compound	space group	functional	remark	onset of direct absorption at 1 per μm [eV]	computed onset above band gap [eV]	onset of direct absorption at 10 per μm [eV]	direct absorption at 589 nm [per μm]	efficiency of an ideal solar cell 0.5 μm thick by direct absorption [%]
Hf2ON2	P1, triclinic	r2SCAN shifted to the HSE06 gap	-	3.60	0.50	4.20	0.00	1.3
Sm3BiO7	Cmcm	r2SCAN shifted to the HSE06 gap	4f levels left out	3.02	0.34	3.71	0.00	3.8
LiMg2ReN4	Pmn2_1, orthorhombic	r2SCAN shifted to the HSE06 gap	-	4.02	0.06	4.07	0.00	0.0
K2ThBr2Cl4	I4/mmm, tetragonal	r2SCAN+rVV10 shifted to the HSE06 gap	-	6.09	0.33	6.15	0.00	0.0
Gd2GeO5	C2/c, monoclinic	r2SCAN shifted to the HSE06 gap	-	5.93	0.25	6.33	0.00	0.0
C14H7ClN4O5	P-1	r2SCAN+rVV10 shifted to the HSE06 gap	-	3.25	0.01	3.27	0.00	2.6
NaTlF2	P4/nmm	r2SCAN+rVV10 shifted to the HSE06 gap	-	4.00	0.05	4.00	0.00	0.0
C10H5ClF2N2OS	P-1, triclinic	r2SCAN+rVV10 shifted to the HSE06 gap	-	3.72	0.07	3.82	0.00	0.5
HfZrO4	P-4m2, tetragonal	r2SCAN shifted to the HSE06 gap	-	6.04	0.08	6.22	0.00	0.0
Na3Mg2US6	C2/m, monoclinic	r2SCAN shifted to the HSE06 gap	-	3.62	0.66	3.70	0.00	1.7
KHf2(PO4)3	R-3c, rhombohedral	r2SCAN shifted to the HSE06 gap	-	7.23	0.19	7.37	0.00	0.0
Mn(BH4)2	I4_1/acd, tetragonal	r2SCAN shifted to the HSE06 gap	-	5.48	0.18	5.69	0.00	0.0